We ran HSE06 on VCo3Se4 in P-43m and found that its unit cell volume is 147.4 Å³, its number of atoms in the cell is 8 and its volume per atom is 18.42 Å³.
When TaAl2 in P6_222 is calculated with PBEsol, the unit cell volume (9 atoms) is 148.3 Å³ and the volume per atom is 16.47 Å³.
When rock-salt SnTe in Fm-3m is calculated with PBE, the unit cell volume is 267.0 Å³, the number of formula units Z is 4 and the volume per atom is 33.38 Å³.
When cobalt monosilicide in Pnma is calculated with r2SCAN+rVV10, the unit cell volume (8 atoms) is 90.71 Å³.
We ran r2SCAN+rVV10 on SrTiSi2O7 in P2_1/c and found that its unit cell volume (Z = 4) is 536.4 Å³.
We ran PBEsol on SnGe3 in R-3m and found that its unit cell volume (hexagonal axes) is 617.5 Å³ and its number of formula units Z is 6.
When shandite-type Rh3In2S2 is calculated with r2SCAN, the unit cell volume (hexagonal axes, Z = 3) is 373.8 Å³.
When BaHf(BO3)2 in R-3c is calculated with r2SCAN, the unit cell volume (hexagonal axes, 60 atoms) is 781.2 Å³ and the volume per atom is 13.02 Å³.